Calculated properties

compound, space group, method, result
SnSrGeO5, "P-1, no. 2", r²SCAN, volume of the unit cell (16 atoms) 216.8 Å³
Ba3CoNb2O9, P-3m1, r2SCAN+U, volume of the unit cell (15 atoms) 206.1 Å³; volume per atom 13.74 Å³
AlBN2, "R3m, no. 160", SevenNet-0 (machine-learned potential), "volume of the unit cell (hexagonal axes, Z = 3) 98.62 Å³; volume per atom 8.219 Å³"
Sn2RbCsCl6, "P4/mmm, no. 123", PBEsol, volume of the unit cell (10 atoms) 333.8 Å³
TaBiO4, "P2/c, no. 13", r²SCAN, volume of the unit cell (Z = 2) 160.0 Å³
Li3SbNi2O6, "C2/c, no. 15", PET-OMat-S (machine-learned potential), volume of the unit cell (48 atoms) 473.6 Å³
GaFeMn2, "P4/mmm, no. 123", MACE-MPA-0 (machine-learned potential), volume of the unit cell (Z = 1) 51.04 Å³
ReTeS, "F-43m, no. 216", r²SCAN, volume of the unit cell 1040 Å³; number of formula units Z 16
GeMoP2F4, "Amm2, no. 38", PET-MAD-S 1.6+D3(BJ) (machine-learned potential), volume of the unit cell (16 atoms) 332.0 Å³
hcp K, -, PBE, volume of the unit cell 147.5 Å³; number of atoms in the cell 2
Zn3LiRbS4, "I-4m2, no. 119", HSEsol, volume of the unit cell (Z = 2) 372.1 Å³
InTe3, "R3m, no. 160", PBEsol, "volume of the unit cell (hexagonal axes, 12 atoms) 355.0 Å³; volume per atom 29.59 Å³"
In5BSb6, "C222, no. 21", PET-MAD-S 1.6 (machine-learned potential), volume of the unit cell (24 atoms) 753.3 Å³
Zr3Hf2N4, "P-3m1, no. 164", SevenNet-l3i5 (machine-learned potential), volume of the unit cell (9 atoms) 120.3 Å³; volume per atom 13.37 Å³
ordered AlAs0.25P0.75, "P-43m, no. 215", PBE, volume of the unit cell 172.4 Å³; number of atoms in the cell 8
RbCsH2, "P4/mmm, no. 123", PBE+D3, volume of the unit cell 119.1 Å³; number of formula units Z 1; volume per atom 29.77 Å³
SrYTe2, R-3m, r2SCAN+rVV10, "volume of the unit cell (hexagonal axes, Z = 3) 387.4 Å³; volume per atom 32.28 Å³"
Re4S4Se3Te, "P3m1, no. 156", PBE+D3(BJ), volume of the unit cell 224.4 Å³; number of atoms in the cell 12; volume per atom 18.70 Å³
Tl4Hg2SeO, "P2/m, no. 10", PBEsol, volume of the unit cell (Z = 1) 217.5 Å³
ScHfIrAg, F-43m, mBEEF, volume of the unit cell 285.8 Å³; number of atoms in the cell 16
scheelite-type VLuO4, -, r2SCAN+rVV10, volume of the unit cell (24 atoms) 268.8 Å³
C11H24Cl6Al2Te2, "P-1, no. 2", HSE06+D3, volume of the unit cell (Z = 2) 1203 Å³; volume per atom 13.37 Å³
TiFe2Sr3O8, "P4/mmm, no. 123", r2SCAN+U, volume of the unit cell 177.2 Å³; number of formula units Z 1
PbSiGe2, "P3m1, no. 156", MACE-MPA-0 (machine-learned potential), volume of the unit cell (Z = 3) 318.5 Å³